Calculated properties

compound; symmetry; case; expt.; method; remark; mean electron mass [m_e]
Hg2P3Cl; C2/c; -; -; r2SCAN; -; 0.37
famatinite-type InGa3P4; I-42m; on the lattice of InAl3P4; -; LDA; doubtful; 0.10
rhombohedral CrLaO₃; -; -; -; r2SCAN+U+rVV10; -; 0.99
stishovite (SiO2); P42/mnm; -; SiO2 (amorphous): electron mass = 0.5 m_e (film, tunnelling effective mass, thermally grown thin oxide, Fowler-Nordheim tunnelling); LDA; -; 0.47
ZrSiC₂; P3m1, trigonal; uniaxial [11-20] strain of +1.2%; -; rSCAN; doubtful; 0.28
corundum-type In2O3; R-3c; -; In2O3 (Ia-3): electron mass = 0.3 m_e (density-of-states); LDA; -; 0.13
3C-SiC; -; uniaxial [110] strain of -1%; unstrained SiC (cubic, F-43m): electron mass = 0.345 m_e (average mass at X valley); PBE+D3; doubtful; 0.29
cesium yttrium indium hydride Cs₂YInH₆; Fm-3m, cubic; -; -; r2SCAN; -; 0.72
vacancy-ordered double perovskite SnRb₂Cl₆; Fm-3m, cubic; -; -; r2SCAN; -; 0.52
KNa2CuO2; I4mm; at 8 GPa; -; GLLB-SC; -; 0.98
SnSiO4; I-4; -2.4% uniaxial strain along [001]; -; GLLB-SC; -; 0.67
rock-salt CsCl; Fm-3m, cubic; -; -; r2SCAN; -; 0.42
rubidium lutetium sulfide RbLuS₂; R-3m, rhombohedral; -; -; PBE; -; 0.52
cubic BAs; F-43m; +3% biaxial strain in the (001) plane; -; r2SCAN; -; 0.30
Al₂GaP₂As; Cm, monoclinic; -; -; PBEsol+D3; doubtful; 0.32
ZrHfGe₂O₈; Pmm2, orthorhombic; -; -; PBE+D3(BJ); -; 0.27
ZnGeN₂; R-3m, rhombohedral; -; -; PBE+D3(BJ); -; 0.41
Rb₂Sb₂Al₂O₇; P-3m1, trigonal; cell parameters taken from K₂Sb₂Al₂O₇; -; rev-vdW-DF2; -; 0.69
Li₂SiO₃; Cmc2₁, orthorhombic; biaxially strained by -2.4% in the (001) plane; -; rev-vdW-DF2; -; 0.55
SnHfSi2O8; Pmmm; -; -; PBE; -; 0.38
CsCl-type RbH; -; -; -; r2SCAN; -; 0.42
indium iodide InI; Cmcm, orthorhombic; -; -; PBEsol; -; 0.18
AgBaTeF; P4/nmm, tetragonal; -; -; r2SCAN; -; 0.31
HfSiC₂; R3m, rhombohedral; uniaxial [0001] strain of -2%; -; PBEsol; doubtful; 0.47
Ca2TiSnO6; P4/mmm; -; -; PBE; doubtful; 0.68
antifluorite Rb₂Se; Fm-3m, cubic; 1 GPa; -; PBE+D3; -; 0.31
AlBNP; P3m1, trigonal; uniaxial [11-20] strain of -1%; -; PBEsol; -; 0.42
yttrium aluminum oxide YAlO₃; Imma, orthorhombic; biaxially strained by +2% in the (001) plane; -; GLLB-SC; -; 0.86
lithium calcium arsenide LiCaAs; Pnma, orthorhombic; -; -; r2SCAN; -; 0.52
Sr₃BaN₂Br₂; Pm, monoclinic; -; -; LDA; doubtful; 0.57
cubic perovskite CdCsBr₃; Pm-3m, cubic; -; -; PBE; -; 0.15
ZnTe; F-43m; -1% biaxial strain in the (110) plane; unstrained ZnTe (F-43m): electron mass = 0.124 m_e (conduction band edge); RPBE; -; 0.10